First-principles data

According to HSE06, Rb2AgTlI4 [P2/m] (on the lattice of Rb2KTlI4) has a theoretical band-gap energy of 3.81 eV.

According to r2SCAN, Zr2Pd3In [P-3m1] has a theoretical band-gap energy of 0.00 eV.